crystal  space group  method  remark  result
RbNaHgF₆  P312, #149  PBEsol  -  unit cell volume (9 atoms) 174.9 Å³; volume per atom 19.43 Å³
Na₂Mg₂N  R3̄m, #166  r2SCAN  -  unit cell volume (hexagonal axes, 15 atoms) 324.3 Å³
CsTlClF₂  Imm2, #44  PBEsol  -  unit cell volume 495.9 Å³; number of atoms in the cell 20
B20 RuGe  P213  SevenNet-0 (machine-learned potential)  -  unit cell volume 117.6 Å³; number of formula units Z 4; volume per atom 14.70 Å³
Ba2AsF  P21/c  HSE06+D3  -  unit cell volume 466.7 Å³; number of formula units Z 4
cuprite (dicopper oxide)  -  r2SCAN  -  unit cell volume (Z = 2) 76.56 Å³; volume per atom 12.76 Å³
FeGa₂O₄  I4₁/amd, #141  r²SCAN+U  -  unit cell volume 296.2 Å³; number of atoms in the cell 28
Ba₄MnO₅  Pmmn, #59  r²SCAN+U  -  unit cell volume 385.2 Å³; number of formula units Z 2
Ti₂CGe MAX phase  P6₃/mmc, #194  PET-OMat-S (machine-learned potential)  -  unit cell volume (Z = 2) 107.5 Å³; volume per atom 13.44 Å³
NaCuAs  P4/nmm  PBE  -  unit cell volume 114.5 Å³; number of formula units Z 2
Hf₅CoSn₃  P6₃/mcm, #193  PBE  -  unit cell volume (18 atoms) 369.9 Å³; volume per atom 20.55 Å³
Ti4CO  P2/m  rev-vdW-DF2  -  unit cell volume 74.96 Å³; number of atoms in the cell 6
Li₃YI₆ (lithium yttrium iodide)  C2, #5  r²SCAN+rVV10  -  unit cell volume (Z = 2) 657.0 Å³
Mg₃CdS₄  P4̄3m, #215  HSEsol  -  unit cell volume 182.9 Å³; number of formula units Z 1
Cd4TeSe3  P-43m  B3LYP  -  unit cell volume 255.7 Å³; number of formula units Z 1
BaCu2Sb2  P4/nmm  AM05  -  unit cell volume (10 atoms) 227.6 Å³; volume per atom 22.76 Å³
Zr2C  P-31m  PBEsol  -  unit cell volume (9 atoms) 148.7 Å³
Pb₂BiO₂I₃  P4mm, #99  r²SCAN+rVV10  -  unit cell volume (Z = 1) 221.0 Å³; volume per atom 27.62 Å³
KSrBr3  R-3  r²SCAN+rVV10  -  unit cell volume (hexagonal axes) 1145 Å³; number of formula units Z 6
AlSb (aluminium antimonide)  Pa3̄, #205  LDA  -  unit cell volume (16 atoms) 413.1 Å³
Fe₅Co₃PdNi  P4mm, #99  r2SCAN  doubtful: it relaxed to a cell whose proportions differ from the given one's by over 8%  unit cell volume (10 atoms) 119.5 Å³; volume per atom 11.95 Å³
Hf3Co2Ti2Si5  Pmm2  r2SCAN  -  unit cell volume (12 atoms) 206.8 Å³; volume per atom 17.23 Å³
ZnHg₂SeTe₂  P3m1, #156  PBEsol  -  unit cell volume 182.2 Å³; number of atoms in the cell 6
Sr2Cu2CdO2Se2  I4/mmm  PBEsol  -  unit cell volume (Z = 2) 320.0 Å³
Al₄O₂(BO₄)(BO₃)  Cmc2₁, #36  r²SCAN+rVV10  -  unit cell volume 599.4 Å³; number of formula units Z 4; volume per atom 9.990 Å³
K₁₉BaO(CN₂)₈F₃  C2, #5  r²SCAN+rVV10  -  unit cell volume 1722 Å³; number of formula units Z 2
Ga₄PSb₃  P4̄3m, #215  PBE  -  unit cell volume 220.1 Å³; number of formula units Z 1
paraelectric LN  -  r²SCAN+D3(BJ)  -  unit cell volume (hexagonal axes, 30 atoms) 315.4 Å³
Mg₂RhAu  P4/mmm, #123  LDA  -  unit cell volume 61.02 Å³; number of atoms in the cell 4
ordered Zn₀.₅Cd₀.₅SnO₃  R3, #146  PBEsol  -  unit cell volume (hexagonal axes) 366.1 Å³; number of atoms in the cell 30
Na₆CdSn₂  C2/m, #12  PBEsol  -  unit cell volume (Z = 2) 511.5 Å³; volume per atom 28.42 Å³
RaTa₆O₁₆  Amm2, #38  r2SCAN  -  unit cell volume (Z = 2) 610.0 Å³; volume per atom 13.26 Å³